NaMnAs (space group P4/nmm, tetragonal) by r²SCAN+rVV10 -> net magnetic moment per formula unit 0.00 μB
YV2O6 (space group C2, monoclinic) by r²SCAN (remark: another spin order may be lower) -> magnetic moment 1.00 μB/formula unit
LiMnH2 (space group R-3m, rhombohedral) by r²SCAN -> magnetic moment 0.00 μB per formula unit
CoNi6Ge (space group Fm-3m, cubic) by r²SCAN -> total magnetic moment 5.01 μB per formula unit
InGaF6 (space group Fm-3m, cubic) by HSEsol -> total spin moment 0.00 μB per formula unit
CuBS2 (space group Pmc21, orthorhombic) by r²SCANh -> net moment 0.00 μB/formula unit
K3CrMn2P3 (space group Cmme) by r²SCAN -> magnetic moment 0.00 μB/formula unit
Cs2Na2SnSi11As10P2 (space group P1) by r²SCAN -> magnetic moment 0.00 μB per formula unit
LiMg7Te7Cl (space group P-4, tetragonal) by r²SCAN+rVV10 -> total spin moment 0.00 μB/formula unit
murdochite-type Ni6MnO8 (space group Fm-3m) by GGA-PBEsol (remark: not the ground state) -> net moment 12.34 μB/formula unit
Ta8Ge (space group I4/mmm) by r²SCAN -> net magnetic moment 0.00 μB/formula unit
CrP4O12 (space group P21, monoclinic) by r²SCAN+U -> net moment 2.00 μB/formula unit
Cs4Ge3Si (space group P-43n, cubic) by r²SCAN -> net moment 0.00 μB/formula unit
magnesium gallium selenide (MgGa2Se4) (space group I-42m, tetragonal) by HSE06+D3 -> net magnetic moment 0.00 μB/formula unit
CdAlCrO4 (space group P4122, tetragonal) by r²SCAN+U -> magnetic moment per formula unit 0.00 μB
Sr2PtPI (space group R3m, rhombohedral) by r²SCAN+rVV10 -> magnetic moment 0.00 μB/formula unit
Nb2CrN3 (space group Immm, orthorhombic) by GGA-PBE (remark: another spin order may be lower) -> total spin moment 2.60 μB/formula unit
PdAu3Al4 (space group R3, rhombohedral) by r²SCAN -> magnetic moment 0.00 μB/formula unit
shandite Co3Sn2S2 by r²SCAN -> magnetic moment 1.00 μB per formula unit
La2NiSi2 (space group Cmcm) by r²SCAN -> total spin moment 0.00 μB/formula unit
MnGa2I2Br6 (space group C2/m, monoclinic) by r²SCAN+U+rVV10 -> magnetic moment 0.00 μB/formula unit
LaBe13 (space group Fm-3c) by r²SCAN -> net magnetic moment 0.00 μB/formula unit
TlPuVO6 (space group C2, monoclinic) by r²SCAN -> total spin moment 2.00 μB/formula unit
Mg2Al2S5 (space group P-3m1, trigonal) by rev-vdW-DF2 -> net magnetic moment 0.00 μB per formula unit